DFT results

B7Ga24N32Pt (P1, triclinic)
functional: r²SCAN
unit cell volume (64 atoms): 657.9 Å³

O6SbV2 (P4_2/mnm, tetragonal)
functional: r2SCAN+U
unit cell volume (18 atoms): 190.6 Å³

KSmO2 (R-3m)
functional: r²SCAN
unit cell volume (hexagonal axes): 205.2 Å³
number of formula units Z: 3

LiTlS2 (P-4m2)
functional: PET-MAD-S 1.6+D3(BJ) (machine-learned potential)
unit cell volume: 92.24 Å³
number of atoms in the cell: 4

CdTe6Zn5 (P-4m2, tetragonal)
functional: AM05
unit cell volume (12 atoms): 362.7 Å³
volume per atom: 30.23 Å³

HfO4Zr (P-4m2, tetragonal)
functional: PET-MAD-S 1.6 (machine-learned potential)
unit cell volume (6 atoms): 67.24 Å³

Cu2LiP (Fm-3m, cubic)
functional: r²SCAN
unit cell volume (16 atoms): 186.4 Å³

InNb3 (P4/mmm, tetragonal)
functional: r2SCAN+SOC
unit cell volume: 75.39 Å³
number of atoms in the cell: 4